DFT results

Crystal	Space group	Case	Method	Remark	Result
HgNbCl4	P4/mcc, no. 124	-	r²SCAN+rVV10	-	nearest neighbours (Nb–Cl) 2.55 Å; nearest neighbours (Hg–Hg) 2.86 Å
Hf2NbFe8Al	R3m, no. 160	-	r²SCAN	-	quadrupole coupling size (Al) 0.884 MHz; highest NQR line (Al) 0.265 MHz
K3Ti(O2)2F3	Cmcm, no. 63	-	HSE	-	calculated band gap 4.61 eV
HfSeS/WS2 heterobilayer	-	-	r²SCAN+rVV10 with HSE06 band edges	this method failed a lab check: barrier for holes	hole barrier from the lower sheet into the upper 0.282 eV
La2Au3Ga4Ge	P-4m2, no. 115	-	r²SCAN	-	interband ε2 (0.5 eV) 76; interband ε2 (0.75 eV) 42; interband ε2 (1 eV) 39; interband ε2 (1.25 eV) 24; interband ε2 (1.5 eV) 22; interband ε2 (2 eV) 20
LaV0.75Co0.25O3	P2_1/c, no. 14	configurationally random alloy	r²SCAN+U	-	mixing energy -42.0 meV/atom; interaction parameter -1.120 eV per shared site; density 6.56 g/cm³; volume above Vegard's law 0.5 %
La12Zn5Sn	Immm	-	r²SCAN	-	resistivity times mean free path along worst axis 38.9 ×10⁻¹⁶ Ω m²
Cd4GeSiO8	P2/m	+0.8% biaxial strain in the (010) plane	rev-vdW-DF2	-	hole mass (harmonic mean over directions) 2.392 m_e; energy relative to the unstrained cell 1.556 meV/atom; mean in-plane stress, positive in tension 2.600 GPa